With r2SCAN+U, we obtain for the cesium chromium oxide CsCrO2 [C2/m] a unit-cell volume of 366.6 Å³, a number of formula units Z of 4 and a volume per atom of 22.91 Å³.
With vdW-DF3-opt2, we obtain for the scandium platinum sulfide ScPt5S [P4/mmm] a unit-cell volume (7 atoms) of 111.4 Å³.